Crystal; Symmetry; Theory; Volume of the conventional unit cell (8 atoms) [Å³]
Hf₂Zr₂Ir₂CoNi; P4̄m2; PBEsol; 132.1